DFT results

r2SCAN run on K2UZrO6 (Fm-3m) finished: highest NQR line (O) = 0.306 MHz
r2SCAN+U+rVV10 run on TlGeVI6 (P312) finished: highest NQR line (V) = 0.005 MHz, field gradient Vzz (I) = -36.7 ×10²¹ V/m², field gradient's asymmetry (I) = 0.74, quadrupole coupling size (I) = 610 MHz